Computed values

compound & symmetry & case & theory & remark & result \\
\hline
PtFe$_2$CrZr$_8$ & C222 & - & DFT (PBEsol) & doubtful & largest local magnetic moment (spin contribution) 0.437 Bohr magnetons \\
C15 TaCo2 & Fd-3m & - & DFT (r2SCAN) & - & σ$_{abs}$/V for a small spherical nanoparticle in water at λ = 400–700 nm 11 μm²/μm³; σ$_{abs}$/V for a small spherical nanoparticle in water at λ = 700–1350 nm 3.7 μm²/μm³ \\
silver gallium telluride (AgGaTe$_2$) & I-42d & mobile holes (h⁺) & r2SCAN+SOC & The undoped crystal's own electrons and holes change the coefficient by 10 μV/K or more up to 10¹⁸ per cm³ at 900 K, and the second set's often at heavier doping and lower temperature too. Those values hang on the gap, and on giving electrons and holes the same relaxation time. r2SCAN usually makes a gap too narrow. HSE06 gives these bands a gap of 1.05 eV & highest power factor normalised by the relaxation time at 300 K with a Seebeck coefficient of magnitude no less than 100 microvolts per K 4.7 ×10¹⁰ W/(m K² s) \\
TbCsS$_2$ & R-3m & n-type carriers & hybrid DFT (HSE06) & - & absolute Seebeck coefficient S(T = 900 K) at doping level N = 1e+18 cm⁻³ -654 μV/K; absolute Seebeck coefficient S(T = 900 K) at doping level N = 1e+19 cm⁻³ -456 μV/K; absolute Seebeck coefficient S(T = 900 K) at doping level N = 1e+20 cm⁻³ -262 μV/K; absolute Seebeck coefficient S(T = 900 K) at doping level N = 1e+21 cm⁻³ -99 μV/K \\
Sn$_2$GaY$_6$ & P-62m & - & hybrid DFT (HSE06) & - & computed electronic band gap 0.00 eV \\
ordered Cd$_{0.75}$Hg$_{0.25}$S & R-3m & - & MS0 & - & computed electronic band gap 0.00 eV \\
PtHfSr & P4/nmm & - & DFT (r2SCAN) & metallic, and in good metals electrons carry most of the heat & electronic part of the thermal conductivity at 300 K derived from the electrical resistivity via the W–F law 22 W/mK; bulk/shear modulus ratio 2.29; longitudinal acoustic velocity 3.17 km s⁻¹; transverse elastic wave velocity v$_t$ 1.67 km s⁻¹; Debye-averaged speed of sound 1.86 km s⁻¹; θ$_D$ 185 K; κ$_L$,min 0.40 W/mK \\
Gd$_2$SrO$_4$ & Pnma & - & DFT (r2SCAN) & - & α$_V$/3 at 300 K (r2SCAN, full QHA) 11.7 ppm/°C; r²SCAN fraction of the positive part of CTE(300 K) compensated by modes with γ$_i$ < 0 0.00 % \\